Computed values

Calculations on RaPb2F6 (space group Immm) with r2SCAN+rVV10 yield an E_form of -3.08 eV atom⁻¹.
With r2SCAN meta-GGA, we obtain for Ba5Au2O8 (space group I4/mmm) an E_form of -2.12 eV atom⁻¹.
Calculations on NiCu3 (space group P4/mmm) with DFT-LDA yield an E_form of 0.01 eV atom⁻¹.
With PET-OMAD-S (machine-learned potential), we obtain for TaNbP2 (space group Pc) an E_form of -1.07 eV atom⁻¹.
Calculations on CaSnTeO6 (space group P312) with HSE06 hybrid DFT yield an E_form of -1.79 eV atom⁻¹.
With r2SCAN meta-GGA, we obtain for BaCaCuGa (space group Amm2) an E_form of -0.22 eV atom⁻¹.
With r2SCAN+rVV10, we obtain for HfNCl (space group R-3m) an E_form of -2.20 eV atom⁻¹.
Calculations on δ-titanium dihydride (space group Fm-3m) with r2SCAN meta-GGA yield an E_form of -0.54 eV atom⁻¹. When it is measured, the formation enthalpy is -144 kJ/mol (cubic, 298 K).
Calculations on MnPdO3 (space group Fddd) with r2SCAN+U yield an E_form of -1.11 eV atom⁻¹.
With r2SCAN meta-GGA, we obtain for CeRh2Si (space group Cmcm) an E_form of -1.06 eV atom⁻¹.
Calculations on Mn2Ni2BiAs (space group I-42d) with r2SCAN meta-GGA yield an E_form of -0.23 eV atom⁻¹.
With DFT (PBE), we obtain for Hf2WO7 (space group P-3) an E_form of -2.86 eV atom⁻¹.
Calculations on WNi2Ir (space group Cmcm) with r2SCAN meta-GGA yield an E_form of -0.16 eV atom⁻¹.
With r2SCAN meta-GGA, we obtain for NaBi3Te2 (space group P-3m1) an E_form of -0.34 eV atom⁻¹.
Calculations on CsAuBr3 (space group I4/mcm) with r2SCAN+rVV10 yield an E_form of -1.02 eV atom⁻¹.
With r2SCAN meta-GGA, we obtain for Nb3V3O13 (space group Cm) an E_form of -2.71 eV atom⁻¹.